Calculated properties

SevenNet-0 (machine-learned potential) run on Nb2TaC3 [Immm, orthorhombic] finished: unit cell volume = 136.5 Å³, number of atoms in the cell = 12
r2SCAN+rVV10 run on VMn2K2S4 [Ibam, orthorhombic] finished: unit cell volume (Z = 4) = 806.4 Å³
DFT-PBEsol run on Ba2TiNbO6 [P4/mmm] finished: unit cell volume (Z = 1) = 131.5 Å³
DFT (r2SCAN) run on CoCs5Cl4F4 [Pm, monoclinic] finished: unit cell volume (Z = 1) = 425.0 Å³
DFT (r2SCAN) run on Rh2Ru [I4/mmm, tetragonal] finished: unit cell volume = 81.90 Å³, number of atoms in the cell = 6
PBE+D3(BJ) run on ordered Sb2S1.5Te1.5 [Cm, monoclinic] finished: unit cell volume (20 atoms) = 547.6 Å³
DFT (r2SCAN) run on Sn2CsI4Cl [I4/mcm, tetragonal] finished: unit cell volume = 1284 Å³, number of formula units Z = 4
DFT-PBEsol run on LuScO3 [P-6m2, hexagonal] finished: unit cell volume = 78.58 Å³, number of atoms in the cell = 5